SnIrU(10-10) slab [P-62m, no. 189], 6.3 Å thin film | DFT-r2SCAN | work function 3.25 eV